First-principles data

[DFT-PBEsol] BaCdPCl [R3m, No. 160]: unit-cell volume (hexagonal axes, 12 atoms) = 347.8 Å³
[DFT-HSE06] SnZnSeTe [Pm]: unit-cell volume (4 atoms) = 123.9 Å³
[DFT-PBEsol] Fe5O8 [C2/m, No. 12]: unit-cell volume (26 atoms) = 245.1 Å³, volume per atom = 9.425 Å³
[rSCAN] SnGe2O6 [C2]: unit-cell volume = 263.9 Å³, number of formula units Z = 2
[DFT-r2SCAN] Li4SrSe2Br2 [P4/mmm, No. 123]: unit-cell volume (Z = 1) = 231.4 Å³
[r²SCAN+rVV10] KNa2GdBr6 [R3]: unit-cell volume (hexagonal axes) = 972.0 Å³, number of formula units Z = 3
[PET-OMat-S (machine-learned potential)] AgCu [Cmmm, No. 65]: unit-cell volume (Z = 8) = 237.4 Å³, volume per atom = 14.84 Å³
[DFT-PBEsol] NbTi2MoN4 [P4/mmm, No. 123]: unit-cell volume = 78.10 Å³, number of formula units Z = 1, volume per atom = 9.763 Å³
[DFT-r2SCAN] Bi2Po [P-3m1, No. 164]: unit-cell volume = 336.0 Å³, number of formula units Z = 3, volume per atom = 37.33 Å³
[DFT-r2SCAN] orthorhombic BaGe2: unit-cell volume = 735.4 Å³, number of formula units Z = 8
[DFT-PBE] MnWO4 [F-43m, No. 216]: unit-cell volume (24 atoms) = 664.6 Å³
[WC] In5P4As [I-4m2, No. 119]: unit-cell volume = 526.8 Å³, number of formula units Z = 2, volume per atom = 26.34 Å³
[DFT-r2SCAN] Sc3InO6 [Cmc21, No. 36]: unit-cell volume (40 atoms) = 463.2 Å³, volume per atom = 11.58 Å³
[DFT-r2SCAN] TmCuO2 [P2/c, No. 13]: unit-cell volume (Z = 2) = 110.1 Å³
[BEEF-vdW] Ca6SiGeO2 [P4/mmm, No. 123]: unit-cell volume = 214.0 Å³, number of formula units Z = 1, volume per atom = 21.40 Å³
[rVV10] ZrICl [P-1, No. 2]: unit-cell volume (12 atoms) = 334.0 Å³
[Stillinger-Weber (force field)] Zn5HgSe6 [P1, No. 1] (remark: doubtful: it relaxed to a cell whose proportions differ from the given one's by over 8%): unit-cell volume = 267.7 Å³, number of atoms in the cell = 12
[MACE-MPA-0 (machine-learned potential)] NbMo2Ru3 [P-6m2, No. 187]: unit-cell volume = 91.36 Å³, number of formula units Z = 1
[DFT-r2SCAN] LaSiP2F [Pca21, No. 29]: unit-cell volume = 390.0 Å³, number of atoms in the cell = 20
[DFT-r2SCAN] Ni5Ir4 [I4/mmm, No. 139]: unit-cell volume = 221.9 Å³, number of atoms in the cell = 18
[r²SCAN+D3(BJ)] Hf3PtS2Se6 [P2/m]: unit-cell volume = 283.2 Å³, number of atoms in the cell = 12
[r²SCAN+rVV10] Cd3Te2S [Cc, No. 9]: unit-cell volume (24 atoms) = 745.4 Å³
[PET-OMat-S (machine-learned potential)] WTeO6 [P6/mmm, No. 191]: unit-cell volume (Z = 3) = 367.4 Å³, volume per atom = 15.31 Å³
[AM05] TiNbMoSi [P4mm, No. 99]: unit-cell volume = 61.10 Å³, number of formula units Z = 1, volume per atom = 15.27 Å³
[PET-OMAD-S (machine-learned potential)] Mg2SeTe [I-42d, No. 122]: unit-cell volume = 472.8 Å³, number of atoms in the cell = 16, volume per atom = 29.55 Å³
[rigid-ion Morse (force field)] BaCaSn2O6 [Fm-3m]: unit-cell volume = 541.0 Å³, number of atoms in the cell = 40
[DFT-HSE06] In2HfZn3 [P4/mmm, No. 123]: unit-cell volume (6 atoms) = 117.7 Å³, volume per atom = 19.62 Å³
[revPBE] ErSi [Cmcm, No. 63]: unit-cell volume (8 atoms) = 170.9 Å³
[DFT-r2SCAN] Cs2RbHgF5 [Pmm2]: unit-cell volume (9 atoms) = 209.2 Å³
[DFT-r2SCAN] BaMgS4 [P21/c, No. 14]: unit-cell volume (12 atoms) = 285.8 Å³
[PET-OMat-S (machine-learned potential)] HfPtSi [Pnma, No. 62]: unit-cell volume = 194.4 Å³, number of formula units Z = 4
[DFT-PBEsol] Na2BaBe2F8 [R-3m, No. 166]: unit-cell volume (hexagonal axes, Z = 3) = 481.2 Å³